Computed values

| formula | system | experiment | method | remark | result |
|---|---|---|---|---|---|
| ErSi on BP(110) | - | - | r2SCAN with HSE06 band edges | this method failed a lab check: a barrier's change between two contacts on one III–V crystal; this method failed a lab check: a barrier's change between two nitrides or other such compounds on Si or Ge; 4f levels left out | Schottky barrier Φ_n 1.37 eV; Schottky barrier Φ_p 0.581 eV |
| BeO(10−10)/W(110) interface | - | - | r2SCAN+rVV10 with HSE06 band edges | - | Schottky barrier Φ_n 5.24 eV |
| Fm-3m TiN(100) on Cmc21 Rb2S3(010) | - | - | r2SCAN+rVV10 with HSE06 band edges | this method failed a lab check: a barrier's change between two metals on one substrate | Schottky barrier Φ_n 0.335 eV; Schottky barrier Φ_p 2.06 eV |
| 1L InSe supported on TiTe2 | - | - | r2SCAN+rVV10 with HSE06 band edges | this method failed a lab check: a barrier's change between two contacts, against spectra | Schottky barrier Φ_n 0.896 eV; Schottky barrier Φ_p 1.516 eV |
| Cd/GaN(000-1) interface | - | - | r2SCAN with HSE06 band edges | this method failed its lab check | Schottky barrier Φ_n 2.12 eV; Schottky barrier Φ_p 1.03 eV |
| Al(110) contact to BiAlO3(11-20) | - | - | r2SCAN+rVV10 with HSE06 band edges | this method failed a lab check: a barrier's change between two metals on one substrate | Schottky barrier Φ_n -0.0167 eV; Schottky barrier Φ_p 3.70 eV |
| Ni3B/Si(100) interface | - | - | r2SCAN with HSE06 band edges | this method failed its lab check | Schottky barrier Φ_n 0.53 eV; Schottky barrier Φ_p 0.58 eV |
| Re(0001) contact to Pr2O2Se(0001) | - | - | r2SCAN+rVV10 with HSE06 band edges | this method failed a lab check: a barrier's change between two metals on one substrate; 4f levels left out | Schottky barrier Φ_n 1.17 eV; Schottky barrier Φ_p 1.84 eV |
| Fm-3m NiSi2(111) on Fm-3m Li2O(111) | - | - | r2SCAN+rVV10 with HSE06 band edges | this method failed a lab check: a barrier's change between two metals on one substrate | Schottky barrier Φ_n 2.71 eV; Schottky barrier Φ_p 3.96 eV |
| MoRh3/3C-SiC(100) interface | - | - | r2SCAN with HSE06 band edges | this method failed its lab check | Schottky barrier Φ_n 0.76 eV; Schottky barrier Φ_p 1.47 eV |
| substitutional Ge on the Si site at the C54-TiSi2(010)/Si(001) interface | sheet concentration of 1.35×10¹⁴ atoms/cm² | - | r2SCAN meta-GGA | an idealized interface; this method failed its lab check | Schottky barrier height for electrons, φ_Bn 0.27 eV; Schottky barrier height to p-type material, φ_Bp 0.51 eV |
| YIn3 on 3C-SiC(001) | - | - | r2SCAN with HSE06 band edges | this method failed its lab check | Schottky barrier Φ_n 0.43 eV; Schottky barrier Φ_p 1.79 eV |
| LiYF4(112)/Ti(0001) interface | - | - | r2SCAN+rVV10 with HSE06 band edges | - | Schottky barrier Φ_n 3.13 eV |
| Zr/Si(110) interface | - | Zr on Si: Schottky barrier for electrons 0.55 eV (n-type Si, contact is silicide formed by reaction of the metal), Schottky barrier for holes 0.55 eV ((111) face, p-type, polycrystalline contact, photoresponse) | r2SCAN with HSE06 band edges | - | Schottky barrier Φ_n 0.45 eV; Schottky barrier Φ_p 0.67 eV |
| Y2In on GaN(10-10) | - | - | r2SCAN with HSE06 band edges | this method failed its lab check | Schottky barrier Φ_n 1.00 eV; Schottky barrier Φ_p 2.15 eV |
| SrSn(010) contact to Sr2Nb2O7(010) | - | - | r2SCAN+rVV10 with HSE06 band edges | this method failed a lab check: a barrier's change between two metals on one substrate | Schottky barrier Φ_n 0.0184 eV; Schottky barrier Φ_p 4.03 eV |
| IrSn2/6H-SiC(0001) interface | - | - | r2SCAN with HSE06 band edges | this method failed its lab check | Schottky barrier Φ_n 1.31 eV; Schottky barrier Φ_p 1.60 eV |
| P4/mmm MnPd(101) on P-1 Mg2V2O7(001) | - | - | r2SCAN+rVV10 with HSE06 band edges | this method failed a lab check: a barrier's change between two metals on one substrate | Schottky barrier Φ_n 0.47 eV; Schottky barrier Φ_p 3.76 eV |
| NiAl(001)/GaAs(001) interface | - | - | r2SCAN meta-GGA | an idealized interface; this method failed its lab check on Si and Ge | Schottky barrier height for electrons, φ_Bn 0.47 eV; Schottky barrier height to p-type material, φ_Bp 0.49 eV |
| WTe2(001) contact to Ca2Si(100) | - | - | r2SCAN+rVV10 with HSE06 band edges | this method failed a lab check: a barrier's change between two metals on one substrate | Schottky barrier Φ_n 0.82 eV; Schottky barrier Φ_p -0.14 eV |
| PdGa/AlGaN2(10-10) interface | - | - | r2SCAN with HSE06 band edges | this method failed its lab check | Schottky barrier Φ_n 2.13 eV; Schottky barrier Φ_p 2.05 eV |
| amorphous Mg1O0.73N0.18 on Si | - | - | r2SCAN with hybrid band edges | a learned potential made the glass; this method failed its lab check | ΔE_c (Mg1O0.73N0.18 minus Si) 0.658 eV; ΔE_v (barrier for holes from Si into Mg1O0.73N0.18) 2.044 eV |
| LaZn5/3C-SiC(110) interface | - | - | r2SCAN with HSE06 band edges | this method failed its lab check | Schottky barrier Φ_n 0.72 eV; Schottky barrier Φ_p 1.51 eV |
| V(110) contact to Mg2SiO4(100) | - | - | r2SCAN+rVV10 with HSE06 band edges | this method failed a lab check: a barrier's change between two metals on one substrate | Schottky barrier Φ_n 2.10 eV; Schottky barrier Φ_p 4.68 eV |
| Fd-3m ZrMo2(100) on I4/mmm Sr2TiO4(001) | - | - | r2SCAN+rVV10 with HSE06 band edges | this method failed a lab check: a barrier's change between two metals on one substrate | Schottky barrier Φ_n 0.23 eV; Schottky barrier Φ_p 3.30 eV |
| Cu(001) on In2O3(110) (bixbyite structure) | - | - | r2SCAN+rVV10 with HSE06 band edges | - | Schottky barrier Φ_n -0.0376 eV |